Task: estimate the DFT-HSE06 result for Sc substituting for Y (next to 2 B and 4 Se) in Y5BSe4 in I4/m (1 in 15).
Answer: substitution energy E_sub 0.63 eV

Task: estimate the r2SCAN+rVV10 result for strontium palladium bromide (Sr₂PdBr) in P2₁/m.
Answer: imaginary part of the interband dielectric function at 0.5 eV 31, imaginary part of the interband dielectric function at 0.75 eV 14, imaginary part of the interband dielectric function at 1 eV 8.1, imaginary part of the interband dielectric function at 1.25 eV 8.3, imaginary part of the interband dielectric function at 1.5 eV 5.8 and imaginary part of the interband dielectric function at 2 eV 5.8